DFT results

| Crystal | Symmetry | Functional | Maximum longitudinal piezoelectric stress coefficient [C/m²] | Largest longitudinal piezoelectric charge coefficient [pC/N] | Maximum shear piezoelectric coefficient d [pC/N] | Magnitude of d_h [pC/N] | Longitudinal g_max [mV m/N] | Maximum piezoelectric coupling k² for the thickness mode [%] |
|---|---|---|---|---|---|---|---|---|
| Ag3PO4 | Pmn21 | r2SCAN | 0.47 | 27.7 | 67.5 | 1.2 | 254 | 3.0 |
| 57R-SiC | R3m | r2SCAN | 0.03 | 0.1 | 0.1 | 0.0 | 0.8 | 0.0 |
| Bi12FeO20 | I222 | r2SCAN+U and HSE06 | 1.56 | 37.3 | 90.0 | 0.0 | 71.1 | 5.8 |
| AlNb3(PO4)6 | R3 | r2SCAN | 0.11 | 2.3 | 2.7 | 1.4 | 25.4 | 0.2 |